Computed values

| compound | space group | system | functional | remark | highest zone-center phonon frequency [cm-1] |
|---|---|---|---|---|---|
| TiPd2In | P63/mmc | - | PET-MAD-S 1.6 (machine-learned potential) | without LO-TO splitting | 214 |
| ScGaO<sub>3</sub> | C2/c, #15 | - | DFT-r2SCAN | without LO-TO splitting | 746 |
| RbAgUSe3 | Cmcm | - | r2SCAN+rVV10 | without LO-TO splitting | 192 |
| Zr<sub>3</sub>Pd<sub>2</sub>Si<sub>4</sub> | C2/m, #12 | - | PET-OMat-S (machine-learned potential) | without LO-TO splitting | 425 |
| CaPt<sub>2</sub>GaSi | I4mm, #107 | - | DFT-HSE06 | without LO-TO splitting | 384 |
| CsLuHgTe<sub>3</sub> | Cmcm, #63 | - | HSEsol | without LO-TO splitting | 159 |
| Lu3TlC | Pm-3m | - | DFT (LDA) | without LO-TO splitting | 391 |
| SnGeSi<sub>6</sub> | P-42m, #111 | +2.4% (001) biaxial strain | DFT-PBEsol | without LO-TO splitting | 451 |